| crystal | symmetry | functional | cell volume (hexagonal axes) [Å³] | number of formula units Z | volume per atom [Å³] |
|---|---|---|---|---|---|
| delafossite ScCuO2 | R-3m | vdW-DF-cx | 152.5 | 3 | 12.71 |